Computed values

crystal	symmetry	theory	mean distance from the Mo site to its 6 nearest neighbours [Å]
MoSnPt2Se8	P2/m	r2SCAN+rVV10	2.560